Computed values

Within SevenNet-l3i5 (machine-learned potential), MnPtSb (F-43m) is found to have a cell volume V (Z = 4) of 242.1 Å³.
Al2PSb (P3m1) was studied in PET-OMat-S (machine-learned potential), where its cell volume V equals 101.0 Å³ and its number of formula units Z equals 1.
Within r²SCAN, ordered Sc0.375Ga0.25Al0.375N (P3m1) is found to have a cell volume V (16 atoms) of 194.6 Å³ and a volume per atom of 12.16 Å³.
LuCuSe2 (I-42d) was studied in r²SCAN, where its cell volume V (Z = 4) equals 411.5 Å³.
ordered ZrPdCuGa0.5Al0.25In0.25 (I-42m) was studied in PET-OMAD-S (machine-learned potential), where its cell volume V (32 atoms) equals 505.9 Å³.
Within PBE+U, Sr2IrMnO6 (P2_1/c) is found to have a cell volume V of 261.4 Å³, a number of formula units Z of 2 and a volume per atom of 13.07 Å³.
Ba3H4Cl (P-31m) was studied in r2SCAN+rVV10, where its cell volume V equals 373.4 Å³, its number of atoms in the cell equals 16 and its volume per atom equals 23.34 Å³.
4H-ZnS (P63mc) was studied in GGA-PBE, where its cell volume V (Z = 4) equals 161.8 Å³.
NaCd4As3 (R-3m) was studied in GGA-PBEsol, where its cell volume V (hexagonal axes) equals 572.8 Å³ and its number of atoms in the cell equals 24.
Sr2BiTaO6 (Pmm2) was studied in GGA-PBEsol, where its cell volume V (Z = 1) equals 166.4 Å³ and its volume per atom equals 16.64 Å³.
Within r2SCAN+U, Rb2MgCrF6 (Cmmm) is found to have a cell volume V of 285.8 Å³ and a number of formula units Z of 2.
Within rVV10, C10H6Cl2AgI4N2 (P-1) is found to have a cell volume V of 441.6 Å³ and a number of formula units Z of 1.
lutetium monotelluride (P6_3/mmc) was studied in r²SCAN, where its cell volume V (4 atoms) equals 110.3 Å³ and its volume per atom equals 27.58 Å³.
InGa2Sb3 (P3m1) was studied in PBEsol+D3(BJ), where its cell volume V (Z = 1) equals 177.0 Å³ and its volume per atom equals 29.50 Å³.
Within r²SCAN, Ra2Au (Pnnm) is found to have a cell volume V of 320.4 Å³, a number of atoms in the cell of 6 and a volume per atom of 53.40 Å³.
Ba2ThS4 (Pbam) was studied in r2SCAN+rVV10, where its cell volume V equals 425.0 Å³, its number of formula units Z equals 2 and its volume per atom equals 30.36 Å³.
Within HSE, MoIr3Al2 (P4/mmm) is found to have a cell volume V of 82.11 Å³ and a number of formula units Z of 1.
Within r²SCAN, InGaAl2O6 (C2/c) is found to have a cell volume V of 463.6 Å³, a number of formula units Z of 4 and a volume per atom of 11.59 Å³.
CuRhBr4 (P2/m) was studied in r2SCAN+rVV10, where its cell volume V equals 139.8 Å³ and its number of atoms in the cell equals 6.
Within GFN1-xTB (tight binding), Ga6P5As (Cm) is found to have a cell volume V of 545.5 Å³ and a number of atoms in the cell of 24.
Within HSE, HfV2N3 (P2_1/m) is found to have a cell volume V (12 atoms) of 116.9 Å³.
MoRu2Al (Fm-3m) was studied in AM05, where its cell volume V equals 222.7 Å³ and its number of formula units Z equals 4.
Ni2AuSn (Cmcm) was studied in MACE-MPA-0 (machine-learned potential), where its cell volume V (Z = 4) equals 237.4 Å³.
Cs2SnGeBr6 (P4/mmm) was studied in PET-MAD-S 1.6 (machine-learned potential), where its cell volume V equals 368.6 Å³ and its number of formula units Z equals 1.